compound & symmetry & theory & vertical distance between the top and bottom atoms of a layer [Å] & interlayer distance in the bulk crystal [Å] & shortest interlayer contact [Å] \\
\hline
AlSCl & Pca2$_{1}$ & r2SCAN+rVV10 & 5.58 & 7.49 & 3.70 \\
ordered Bi$_{2}$Te$_{2.5}$S$_{0.5}$ & Cm & r2SCAN+rVV10 & 7.66 & 10.37 & 3.74 \\